Computed values

1. InTiIrO5 (P-1): PET-MAD, harmonic, at constant volume, on a structure that the potential relaxed and DFT didn't harmonic heat capacity at 298 K by a learned potential 150.4 J/(mol K)
2. Mn2CuGe2 (No. 51): DFT (r2SCAN) energy above hull 52 meV/atom, cohesive energy 3.70 eV/atom, states at Fermi level 0.36 per eV per atom, unenhanced Sommerfeld coefficient 4.25 mJ/(mol K²), density 7.31 g/cm³
3. TiPd9Cu2 (No. 123): DFT (r2SCAN) energy above hull 35 meV/atom, cohesive energy 4.38 eV/atom, states at Fermi level 0.87 per eV per atom, unenhanced Sommerfeld coefficient 24.6 mJ/(mol K²), density 10.9 g/cm³
4. Rh2Pt8Ag (No. 12): DFT (r2SCAN) energy above hull 33 meV/atom, cohesive energy 5.38 eV/atom, states at Fermi level 1.26 per eV per atom, unenhanced Sommerfeld coefficient 32.7 mJ/(mol K²), density 18.61 g/cm³, formation energy with spin-orbit coupling 0.003 eV/atom
5. NaAmSe2 (R-3m): r²SCAN+rVV10 energy above hull 0.0 meV/atom, cohesive energy 4.00 eV/atom, states at Fermi level 0.62 per eV per atom, unenhanced Sommerfeld coefficient 5.88 mJ/(mol K²), density 6.72 g/cm³, formation energy with spin-orbit coupling -1.741 eV/atom
6. Al–Hf–Si–O glass (19.4 at.% Al, 13.2 at.% Hf, 4 at.% Si and 63.4 at.% O): r²SCAN+rVV10 (remark: a learned potential made the glass) vibrational entropy at 300 K 1.94 k_B per atom, zero-point energy 83.4 meV/atom
7. Ca3Y3AgS8 (R-3m): DFT (r2SCAN) isochoric heat capacity (50 K) 98 J/(mol K), isochoric heat capacity (100 K) 220 J/(mol K), isochoric heat capacity (200 K) 321 J/(mol K), isochoric heat capacity (298 K) 348 J/(mol K), isochoric heat capacity (600 K) 368 J/(mol K), isochoric heat capacity (1000 K) 372 J/(mol K)
8. La2Sc3Sn4 (P21/c): DFT (r2SCAN) energy above hull 0.0 meV/atom, cohesive energy 4.54 eV/atom, states at Fermi level 0.60 per eV per atom, unenhanced Sommerfeld coefficient 12.60 mJ/(mol K²), density 6.04 g/cm³, formation energy with spin-orbit coupling -0.877 eV/atom
9. orthorhombic CaVO3: r²SCAN+U volume at 300 K 10.88 Å³/atom, density at 300 K 4.24 g/cm³, static bulk modulus 185 GPa, bulk modulus at 0 K 181 GPa, bulk modulus at 300 K 178 GPa, heat capacity at constant pressure at 300 K 99.0 J/(mol K) [lab value: density = 4.291 g/cm³ (perovskite type, X-ray cell volume)]
10. LiMg2Ag (Fm-3m): DFT (r2SCAN) energy above hull 0.0 meV/atom, cohesive energy 2.16 eV/atom, states at Fermi level 0.32 per eV per atom, unenhanced Sommerfeld coefficient 3.04 mJ/(mol K²), density 3.70 g/cm³
11. RuNi5Cu2 (No. 187), pressurized to 10 GPa: PBEsol+DMFT (remark: doubtful: differences from other cells or methods may come from unequal k-meshes, smearings or other settings) electronic heat capacity coefficient γ 106.16 mJ/(mol K²)
12. TaMo3Fe8 (No. 156): DFT (r2SCAN) energy above hull 119 meV/atom, cohesive energy 5.11 eV/atom, states at Fermi level 0.58 per eV per atom, unenhanced Sommerfeld coefficient 16.4 mJ/(mol K²), density 9.61 g/cm³, formation energy with spin-orbit coupling 0.071 eV/atom